Simulation summary

CsRbKAt3 (C2/m, monoclinic) by PBE0 (remark: doubtful: it includes the strain energy of another functional's geometry) => ΔE_mix vs. P-3m1 CsK2At3 and P-3m1 CsRb2At3 1.744 meV/atom
SrPd2GaAl (I-4m2) by r2SCAN+rVV10 => electronic density of states near the Fermi level (within about 0.2 eV) 0.471 states/eV per atom
WRuCoCu (Pmmm, orthorhombic) by r²SCAN => lowest zone-centre optic mode frequency (negative when imaginary) 105.3 cm^-1
Mn3Hg (P-4m2), double counting: fixed, kelvin: 600 by PBEsol+DMFT at 600 K with a fixed double counting => minimum of the magnetic-ion character at the VBM and at the CBM (DMFT, 0 if gapless or if the gap is set by a wide band) 0.00 %, site-averaged persistent magnetic moment μ_Mn in DMFT 3.70 μB
Ba2CaWN4 (Fddd, orthorhombic) by r²SCAN => frequency of the strongest IR mode 710 cm^-1, intensity of the strongest infrared line 2361 km/mol, IR intensity summed over all modes 8427 km/mol, highest polar longitudinal optical phonon frequency 906 cm^-1
Ga6P3AsSb2 (P3m1) by r2SCANh => calculated Eg (direct) 0.403 eV
Cs3NaIrO6 (R-3c, rhombohedral) by r²SCAN => elastic stiffness C11 61.8 GPa, elastic stiffness C12 32.7 GPa, elastic stiffness C13 18.1 GPa, elastic stiffness C33 77.2 GPa, elastic stiffness C44 15.3 GPa, elastic stiffness C14 -2.1 GPa
LiGaCr4O8 (F-43m, cubic) by r2SCAN+U => distance between the nearest gallium and oxygen atoms 1.87 Å, distance between the nearest chromium and oxygen atoms 1.95 Å, distance between the nearest lithium and oxygen atoms 1.95 Å
V2WO8 (Cm, monoclinic), conduction electrons by r2SCAN + spin-orbit coupling => maximum S²σ/τ at room temperature 11 ×10¹⁰ W/(m K² s), maximum S²σ/τ at 600 K 23 ×10¹⁰ W/(m K² s), maximum S²σ/τ at 900 K 29 ×10¹⁰ W/(m K² s)
Fe5(TeO3)6Cl2 (P1, triclinic) by r2SCAN+U+rVV10 => E_above_hull 6 meV/atom, density 5.39 g/cc, formation energy per atom including spin-orbit coupling -1.335 eV per atom
rhombohedral BiI3 (R-3) by r2SCAN+D4 => formation energy from the elements -0.53 eV per atom [measured: formation enthalpy -150 kJ/mol (298 K)]
La9Pt26B10 (I4mm, tetragonal) by r²SCAN => density 14.18 g/cc, energy above the convex hull of competing phases 43 meV/atom, cohesion energy 6.37 eV per atom, total DOS at the Fermi energy 0.20 per eV per atom
Ca2Pd4CuSb3 (P-4m2, tetragonal) by r²SCAN => density of states at the Fermi energy including spin-orbit interaction 0.44 per eV per atom
TaAlGe (Cmcm, orthorhombic) by HSE => electronic density of states near the Fermi level (within about 0.2 eV) 0.192 states/eV per atom
VRuRhGa (F-43m, cubic) by r²SCAN => magnetic moment on the vanadium atom 0.99 μB, magnetic moment on the ruthenium atom -0.14 μB, magnetic moment on the rhodium atom 0.08 μB
CaMg2Cl6·12H2O (R-3, rhombohedral) by r2SCAN+rVV10 (remark: has imaginary modes; without LO-TO splitting) => highest optical phonon frequency at Γ 3771 cm^-1